BiNiIn2S6 [P21/m] was studied in r2SCAN+rVV10, where its modulus of rigidity equals 18.4 GPa, its elastic modulus (E) equals 47.8 GPa, its Poisson ratio equals 0.30, its density equals 4.80 g/cm³, its inverse volume compressibility equals 37.9 GPa and its universal anisotropy index (5G_V/GR + KV/KR − 6) equals 1.4.

Within r2SCAN+SOC, hole transport in Rh2O3(II)-type indium oxide (remark: The undoped crystal's own electrons and holes change the coefficient by 10 μV/K or more up to 10¹⁸ per cm³ at 900 K, and the second set's often at heavier doping and lower temperature too. Those values hang on the gap, and on giving electrons and holes the same relaxation time. r2SCAN usually makes a gap too narrow. HSE06 gives these bands a gap of 2.48 eV; The holes are so heavy that they may hop rather than move in bands, which the calculation assumes) is found to have a S at carrier concentration 1e+18 cm⁻³ and T = 300 K of 818 μV K⁻¹, a S at carrier concentration 1e+19 cm⁻³ and T = 300 K of 620 μV K⁻¹, a S at carrier concentration 1e+20 cm⁻³ and T = 300 K of 423 μV K⁻¹ and a S at carrier concentration 1e+21 cm⁻³ and T = 300 K of 235 μV K⁻¹.

LiCuO2 [C2/m] was studied in r²SCAN (remark: without LO-TO splitting), where its ω_max(Γ) equals 666 cm^-1.

La2Ni4ZnSn3 [P-4m2] was studied in r²SCAN, where its Im ε_inter at ħω = 0.5 eV equals 70, its Im ε_inter at ħω = 0.75 eV equals 32, its Im ε_inter at ħω = 1 eV equals 22, its Im ε_inter at ħω = 1.25 eV equals 19, its Im ε_inter at ħω = 1.5 eV equals 19 and its Im ε_inter at ħω = 2 eV equals 12.

Within PET-MAD (a learned potential that was trained on r2SCAN), at its own relaxed structure and not DFT's, w-indium nitride is found to have a ΔHf of -0.1 eV per atom. Measurements on it find a formation enthalpy of -4.6 kcal/mol (wurtzite, 298 K).

Within r²SCAN, TiV4C [P4/nmm] is found to have a maximum local magnetic moment of 1.13 Bohr magnetons, a net magnetization of 0.00 T, a magnitude of the spin polarization at the Fermi level of 0.00 % and an E(lowest non-FM order) − E(FM) of -38.6 meV per magnetic atom.

Within HSE, PdSe (palladium(II) selenide) [R-3m] (remark: doubtful: it includes the strain energy of another functional's geometry) is found to have a ΔHf of -0.3 eV per atom.

Ca12Ag6Sn [Im-3] was studied in r²SCAN, where its main component Vzz of the EFG tensor at Sn equals 0.00 ×10²¹ V/m².

Within r2SCAN shifted to the HSE06 gap, BaTiO3 [Amm2] is found to have a n∞ of 2.21, an electronic part of the relative permittivity (εel) of 4.88, a refractive index at 589 nm of 2.28, a zero-frequency electronic birefringence Δn(0) of 0.066, a Δn at 589 nm of 0.080 and a νd of 22. In the lab, BaTiO3 (Amm2) shows a refractive index of 2.395 (orthorhombic, at 589 nm, least principal value) and a size of the birefringence of 0.115 (orthorhombic, single crystal, 273 K, n_a - n_b, orthorhombic axes, a polar). In the lab, BaTiO3 (P4mm) shows an electronic permittivity of 5.76 (square of refractive index).

amorphous 90.1SiO2·5.5Al2O3·4.4P2O5 was studied in r2SCAN+rVV10 (remark: a learned potential made the glass), where its density equals 2.30 g/cm³.

Within r²SCAN, Lu2CoGa3 [P-3m1] is found to have a maximum local magnetic moment of 1.63 Bohr magnetons and a magnitude of the spin polarization at the Fermi level of 0.00 %.

LiTlZrF6 [P312] (lattice parameters set to LiTlTiF6 values) was studied in PET-OMat-S (machine-learned potential), where its lowest zone-center optical phonon frequency (negative if imaginary) equals 54.20 cm^-1.

Within r²SCAN, K6YbBr8 [Fm-3m] is found to have a r2SCAN Eg w/o SOC of 0.67 eV.

Within r²SCAN, Ba3Sb2P [P-62m] is found to have an a-axis lattice constant of 9.034 Å, a unit-cell edge length c of 6.776 Å, a density of 4.760 g/cm³ and a mean NN distance of 3.025 Å.

Within r²SCAN, Ti2Ni3Zn [P63/mmc] is found to have a ΔHf of -0.3 eV per atom.

Within r2SCAN+U, Sr4CoMn2O9 [P1] is found to have a net magnetization of 0.056 T.

Ba vacancy in Ba2HfTiO6 [P4mm] was studied in HSE, where its (+2/+1) CTL above the VBM equals 0.59 eV and its (+2/+1) CTL below the CBM equals 3.47 eV.

Ca2BiO4 [Pbam] was studied in r²SCAN, where its main component Vzz of the EFG tensor at Ca equals 2.33 ×10²¹ V/m², its asymmetry parameter η of the Ca EFG tensor equals 0.93, its Ca quadrupolar coupling constant CQ (absolute value) equals 2.30 MHz, its max. NQR freq. (Ca) equals 0.447 MHz, its main component Vzz of the EFG tensor at Bi equals -22.0 ×10²¹ V/m² and its asymmetry parameter η of the Bi EFG tensor equals 0.88.

CrRhIr2 [Ama2] was studied in r²SCAN, where its Cr 3d orbital occupancy per atom equals 5.0, its band center ε_3d − EF of occupied Cr states equals -2.54 eV, its Rh 4d orbital occupancy per atom equals 8.2, its band center ε_4d − EF of occupied Rh states equals -3.37 eV, its Ir 5d orbital occupancy per atom equals 7.8 and its band center ε_5d − EF of occupied Ir states equals -3.84 eV.

Within r2SCAN+rVV10, Ba2CaIn2Bi4 [C2/m] is found to have an absorption cross section per unit volume of a small sphere in water from 400 to 700 nm of 11 μm²/μm³ and an absorption cross section per unit volume of a small sphere in water from 700 to 1350 nm of 6.0 μm²/μm³.

Within r2SCAN+rVV10, PdIrTe4 [P2/m] is found to have a C46 of -3.9 GPa.

Within r²SCAN, ZnSnP14 [Pnma] ([010] axis strained by +3%, remaining dimensions unchanged) is found to have a total energy per atom referenced to zero strain of 10.05 meV atom⁻¹ and a uniaxial tensile stress (negative in compression) of 4.901 GPa.

Fe3Pt [Fm-3m] was studied in r²SCAN, where its net spin moment equals 2.3 μB/atom. Experimentally, Fe3Pt (Cu3Au (L1_2) type, ordered, Pm-3m) has a saturation moment per atom of 2.2 μB (extrapolated to 0 K, magnetization).

CrPd3 [I4/mmm] (-2.4% equibiaxial strain in (001)) was studied in PBEsol+SOC, where its net spin moment equals 0.6 μB/atom.